First-principles data

crystal, symmetry, functional, convex hull distance ΔE_hull [meV/atom], cohesion energy [eV atom⁻¹], density [g cm⁻³]
EuCN2, No. 62, r²SCAN, 0.0, 5.78, 4.96